Calculated properties

At the DFT (LDA) level, tetragonal Al₄Ti₅Y (space group #123) (fixed YSc₅Al₄ cell) shows a magnetization M of 0.21 μ_B/atom.